Formula	Method	Remark	Cahill-Pohl minimum thermal conductivity at 300 K [W/mK]	Cahill-Pohl minimum thermal conductivity at high temperature [W/mK]	Longitudinal sound velocity v_l [km/s]	S-wave velocity [km/s]
glassy 25.8B2O3-50.3SiO2-23.9TiO2 (mol%)	r2SCAN+rVV10	a learned potential made the glass	0.89	0.98	4.56	2.70
glassy 68.3ZrO2-19.8Al2O3-12HfO2 (mol%)	r2SCAN+rVV10	a learned potential made the glass	1.1	1.3	6.14	3.21
glassy 62.5SiO2-25Al2O3-12.5TiO2 (mol%)	r2SCAN+rVV10	a learned potential made the glass	1.2	1.4	6.51	3.76
amorphous Si86C14 at 2.431 g/cm³	r2SCAN+rVV10	a learned potential made the glass	1.1	1.4	7.98	4.72